{"compound": "SrErInCl₆", "space_group": "P3̄1c, #163", "method": "r2SCAN+rVV10", "minimum erbium–chlorine bond distance d_min [Å]": 2.61, "minimum strontium–chlorine bond distance d_min [Å]": 2.88, "minimum indium–chlorine bond distance d_min [Å]": 3.15}
{"compound": "Cs₃Tl₃SrBr₈", "space_group": "R3̄m, #166", "method": "r2SCAN+rVV10", "minimum strontium–bromine bond distance d_min [Å]": 3.05, "minimum thallium–bromine bond distance d_min [Å]": 3.32, "minimum cesium–bromine bond distance d_min [Å]": 3.56}